formula & symmetry & functional & result \\
\hline
tetragonal GeSc4Te3 & #139 & r2SCAN & unit cell volume (16 atoms) 392.2 Å³ \\
tetragonal Cs2HgSnTe4 & #121 & PET-OMat-S (machine-learned potential) & volume of the unit cell (16 atoms) 677.2 Å³; volume per atom 42.32 Å³ \\
tetragonal MgRh4TiZn2 & #123 & PBEsol & cell volume (8 atoms) 109.5 Å³ \\
tetragonal AgCa2NRh & #123 & MACE-MPA-0 (machine-learned potential) & conventional cell volume (Z = 1) 96.15 Å³; volume per atom 19.23 Å³ \\